Calculated properties

tetragonal In₂GeSe in I4̄2d by G₀W₀@HSE06 with spin-orbit coupling -> E_inv (G0W0, negative for inverted bands) 0.49 eV, classification margin from one-shot GW 0.49 eV, lasting inversion energy from one-shot GW 0.49 eV